Simulation summary

Formula & Symmetry & Functional & Remark & Result \\
\hline
Li12Zr26N39 & P-3 & DFT (r2SCAN) & - & total spin moment per formula unit 0.00 μB \\
Ru$_2$CoNi$_2$Al$_3$ & R3m & MS0 & another spin order may be lower & magnetic moment 2.93 μB per formula unit \\
FePt & Amm2 & DFT (LDA) & another spin order may be lower & total magnetic moment 3.26 μB/formula unit \\
LiFeZrSnO$_6$ & R3 & DFT-PBEsol & not the ground state & M$_{tot}$ 5.0 μB per formula unit \\
Tc3Ge3As4 & Im-3m & r2SCAN+rVV10 & - & net magnetic moment 0.00 μB per formula unit \\
BiSbO$_2$S & P$\bar{1}$ & r2SCAN+D4 & - & magnetic moment 0.00 μB/formula unit \\
Fe(SeO$_4$)F & P$\bar{1}$ & r2SCAN+U & - & magnetic moment 0.00 μB per formula unit \\
CuCd$_2$As$_2$O$_8$ & P$\bar{1}$ & DFT (LDA) & - & net magnetisation per formula unit 0.00 μ_B \\
2H-VTe$_2$ & - & HSEsol & other calculations of this phase find no net moment & total magnetic moment 1.05 μB per formula unit \\
CrTiTe$_4$ & P2/m & r2SCAN+rVV10 & - & net magnetic moment 0.00 μB per formula unit \\
CaCu5-type GdCo$_5$ & - & DFT (r2SCAN) & - & net moment 0.74 μB/formula unit \\
Ca$_4$MnN$_4$ & Pnma & DFT (r2SCAN) & - & total magnetic moment per formula unit 0.00 μB \\